Computed values

| Crystal | Symmetry | Functional | Result |
|---|---|---|---|
| ZnPt₂Mg₄ | R3̄m, rhombohedral | r2SCAN | energy above the convex hull 30 meV/atom; cohesive energy E_c 3.45 eV/atom; DOS at E_F 0.35 per eV per atom; unrenormalised electronic heat capacity coefficient 5.74 mJ/(mol K²); theoretical density 7.45 g/cm^3; formation energy E_f calculated with spin–orbit coupling (SOC) -0.614 eV/atom |
| Y11Mg9Pd4 | Cmmm | r2SCAN | energy above the convex hull 0.0 meV/atom; cohesive energy E_c 3.62 eV/atom; DOS at E_F 0.88 per eV per atom; unrenormalised electronic heat capacity coefficient 50.2 mJ/(mol K²); theoretical density 4.41 g/cm^3 |